Calculated properties

BaGe₄Rh₂S₆ in Pbca, P(S), growth environment most conducive to this defect, lattice site 8c (0.13, 0.22, 0.88) / r2SCAN with HSE06 band edges / formation energy with the Fermi level at midgap: 0.75 eV
beta-boric oxide, N(O), 8b position, fractional coordinates 0.21, 0.13, 0.35, optimal growth conditions for forming the defect / r2SCAN with HSE06 band edges (remark: further charges may be stable) / formation energy with the Fermi level at midgap: -0.06 eV